Ba6In2O (space group Fm-3m) by DFT (r2SCAN) => E_hull 57 meV/atom, cohesive energy of the solid 3.08 eV/atom, DOS at the Fermi level 1.02 per eV per atom, γ_bare 21.51 mJ/(mol K²), calculated density 5.01 g/cm^3
Pd5SnGe (space group P4/mmm) by DFT (r2SCAN) => E_hull 0.0 meV/atom, cohesive energy of the solid 4.47 eV/atom, DOS at the Fermi level 0.16 per eV per atom, γ_bare 2.66 mJ/(mol K²), calculated density 10.66 g/cm^3, formation energy with SOC -0.517 eV/atom
Y2ZrCo (space group Pnma) by DFT (r2SCAN) => E_hull 138 meV/atom, cohesive energy of the solid 4.69 eV/atom, DOS at the Fermi level 1.08 per eV per atom, γ_bare 10.16 mJ/(mol K²), calculated density 5.68 g/cm^3
TaCu5Au4 (space group P4/mmm) by DFT (r2SCAN) => E_hull 61 meV/atom, cohesive energy of the solid 4.12 eV/atom, DOS at the Fermi level 0.36 per eV per atom, γ_bare 8.5 mJ/(mol K²), calculated density 14.72 g/cm^3, formation energy with SOC -0.021 eV/atom
Ag2AuTe5 (space group C2/m) by r2SCAN+rVV10 => E_hull 68 meV/atom, cohesive energy of the solid 2.84 eV/atom, DOS at the Fermi level 0.27 per eV per atom, γ_bare 5.20 mJ/(mol K²), calculated density 8.23 g/cm^3, formation energy with SOC 0.002 eV/atom
LaRuIn (space group Pnma) by DFT (r2SCAN) => E_hull 70 meV/atom, cohesive energy of the solid 4.63 eV/atom, DOS at the Fermi level 0.49 per eV per atom, γ_bare 3.45 mJ/(mol K²), calculated density 8.57 g/cm^3
Rh3Sn (space group Pm-3m) by DFT (r2SCAN) => E_hull 44 meV/atom, cohesive energy of the solid 5.14 eV/atom, DOS at the Fermi level 0.89 per eV per atom, γ_bare 8.36 mJ/(mol K²), calculated density 11.75 g/cm^3, formation energy with SOC -0.240 eV/atom
hexavanadium tridecaoxide (V6O13) (space group C2/m) by r2SCAN+U => E_hull 0.0 meV/atom, DOS at the Fermi level 0.10 per eV per atom, γ_bare 4.4 mJ/(mol K²), calculated density 3.92 g/cm^3; vs expt.: density 3.9 g/cm³ (monoclinic)
Ag5Au4Ga (space group P-1) by DFT (r2SCAN) => E_hull 32 meV/atom, cohesive energy of the solid 3.16 eV/atom, DOS at the Fermi level 0.26 per eV per atom, γ_bare 6.2 mJ/(mol K²), calculated density 13.46 g/cm^3, formation energy with SOC -0.066 eV/atom
SrCu5As2 (space group Immm) by DFT (r2SCAN) => E_hull 101 meV/atom, cohesive energy of the solid 3.66 eV/atom, DOS at the Fermi level 0.30 per eV per atom, γ_bare 5.68 mJ/(mol K²), calculated density 7.13 g/cm^3
CoPd3 (space group Imm2) by DFT (r2SCAN) => E_hull 55 meV/atom, cohesive energy of the solid 4.23 eV/atom, DOS at the Fermi level 0.75 per eV per atom, γ_bare 7.08 mJ/(mol K²), calculated density 10.98 g/cm^3
HfZr4Ru (space group C2/m) by DFT (r2SCAN) => E_hull 77 meV/atom, cohesive energy of the solid 6.11 eV/atom, DOS at the Fermi level 0.67 per eV per atom, γ_bare 9.48 mJ/(mol K²), calculated density 8.54 g/cm^3, formation energy with SOC -0.213 eV/atom
Rb2LaOsO6 (space group Fm-3m) by DFT (r2SCAN) => E_hull 11 meV/atom, cohesive energy of the solid 5.12 eV/atom, DOS at the Fermi level 0.38 per eV per atom, γ_bare 8.9 mJ/(mol K²), calculated density 6.29 g/cm^3, formation energy with SOC -2.064 eV/atom
Sr2Ag2Sn3 (space group C2/m) by DFT (r2SCAN) => E_hull 122 meV/atom, cohesive energy of the solid 3.12 eV/atom, DOS at the Fermi level 0.48 per eV per atom, γ_bare 7.91 mJ/(mol K²), calculated density 6.47 g/cm^3, formation energy with SOC -0.392 eV/atom
Dy4RhIn (space group F-43m) by DFT (r2SCAN) => E_hull 0.0 meV/atom, DOS at the Fermi level 0.51 per eV per atom, γ_bare 7.20 mJ/(mol K²), calculated density 9.21 g/cm^3
SrIr2GaGe (space group P4/nmm) by DFT (r2SCAN) => E_hull 8 meV/atom, cohesive energy of the solid 5.24 eV/atom, DOS at the Fermi level 0.35 per eV per atom, γ_bare 4.15 mJ/(mol K²), calculated density 10.88 g/cm^3, formation energy with SOC -0.667 eV/atom
L21 Ni2ZrSn by DFT (r2SCAN) => E_hull 76 meV/atom, cohesive energy of the solid 5.06 eV/atom, DOS at the Fermi level 0.51 per eV per atom, γ_bare 4.76 mJ/(mol K²), calculated density 8.85 g/cm^3, formation energy with SOC -0.494 eV/atom; vs expt.: Sommerfeld coefficient 8.36 mJ/(mol K²) (Heusler), density 8.82 g/cm³ (MnCu2Al type (Heusler), X-ray density, X-ray powder diffraction)
Sc5Ni2PtIn2 (space group P4/mbm) by DFT (r2SCAN) => E_hull 63 meV/atom, cohesive energy of the solid 4.64 eV/atom, DOS at the Fermi level 0.64 per eV per atom, γ_bare 15.1 mJ/(mol K²), calculated density 6.62 g/cm^3, formation energy with SOC -0.649 eV/atom
Sc6Ge2SbSe3 (space group C2/m) by DFT (r2SCAN) => E_hull 18 meV/atom, cohesive energy of the solid 4.95 eV/atom, DOS at the Fermi level 0.21 per eV per atom, γ_bare 6.0 mJ/(mol K²), calculated density 4.95 g/cm^3, formation energy with SOC -1.445 eV/atom
Cs5PdO2Se (space group P4/mmm) by r2SCAN+rVV10 => E_hull 26 meV/atom, cohesive energy of the solid 3.00 eV/atom, DOS at the Fermi level 0.41 per eV per atom, γ_bare 8.64 mJ/(mol K²), calculated density 4.53 g/cm^3
HfPd5As (space group P4/mmm) by DFT (r2SCAN) => E_hull 0.0 meV/atom, cohesive energy of the solid 4.93 eV/atom, DOS at the Fermi level 0.39 per eV per atom, γ_bare 6.51 mJ/(mol K²), calculated density 11.48 g/cm^3, formation energy with SOC -0.681 eV/atom
WNi3 (space group I4/mmm) by DFT (r2SCAN) => E_hull 28 meV/atom, cohesive energy of the solid 5.52 eV/atom, DOS at the Fermi level 0.68 per eV per atom, γ_bare 6.40 mJ/(mol K²), calculated density 12.9 g/cm^3, formation energy with SOC -0.035 eV/atom
LiEuGdTe3 (space group C2/m) by r2SCAN+rVV10 => E_hull 26 meV/atom, cohesive energy of the solid 4.27 eV/atom, DOS at the Fermi level 0.19 per eV per atom, γ_bare 2.70 mJ/(mol K²), calculated density 6.30 g/cm^3, formation energy with SOC -1.625 eV/atom
Ga5Al6 (space group C2/m) by DFT (r2SCAN) => E_hull 135 meV/atom, cohesive energy of the solid 3.11 eV/atom, DOS at the Fermi level 0.37 per eV per atom, γ_bare 9.5 mJ/(mol K²), calculated density 4.46 g/cm^3
TlBa2CuHgO5 (space group I4mm) by r2SCAN+U => E_hull 78 meV/atom, DOS at the Fermi level 0.16 per eV per atom, γ_bare 3.8 mJ/(mol K²), calculated density 7.77 g/cm^3, formation energy with SOC -1.599 eV/atom
La2GeAs (space group Cmcm) by r2SCAN+rVV10 => E_hull 22 meV/atom, cohesive energy of the solid 5.27 eV/atom, DOS at the Fermi level 0.41 per eV per atom, γ_bare 3.88 mJ/(mol K²), calculated density 6.21 g/cm^3
NiIrSe4 (space group P2/m) by r2SCAN+rVV10 => E_hull 30 meV/atom, cohesive energy of the solid 4.24 eV/atom, DOS at the Fermi level 0.33 per eV per atom, γ_bare 4.74 mJ/(mol K²), calculated density 8.26 g/cm^3, formation energy with SOC -0.351 eV/atom
Y3Zn4In2 (space group C2/m) by DFT (r2SCAN) => E_hull 33 meV/atom, cohesive energy of the solid 3.07 eV/atom, DOS at the Fermi level 0.54 per eV per atom, γ_bare 11.52 mJ/(mol K²), calculated density 6.44 g/cm^3
Mg2AgN (space group Cmcm) by DFT (r2SCAN) => E_hull 152 meV/atom, cohesive energy of the solid 3.25 eV/atom, DOS at the Fermi level 0.20 per eV per atom, γ_bare 1.84 mJ/(mol K²), calculated density 4.76 g/cm^3
YCo3Sn2 (space group P6/mmm) by DFT (r2SCAN) => E_hull 280 meV/atom, cohesive energy of the solid 4.18 eV/atom, DOS at the Fermi level 0.58 per eV per atom, γ_bare 8.22 mJ/(mol K²), calculated density 7.94 g/cm^3, formation energy with SOC -0.040 eV/atom
Sc8Te (space group P-62m) by DFT (r2SCAN) => E_hull 12 meV/atom, cohesive energy of the solid 4.13 eV/atom, DOS at the Fermi level 0.97 per eV per atom, γ_bare 20.61 mJ/(mol K²), calculated density 3.68 g/cm^3, formation energy with SOC -0.295 eV/atom
CeAl2Ge2 (space group P-3m1) by DFT (r2SCAN) => E_hull 0.0 meV/atom, cohesive energy of the solid 4.29 eV/atom, DOS at the Fermi level 0.44 per eV per atom, γ_bare 5.25 mJ/(mol K²), calculated density 5.12 g/cm^3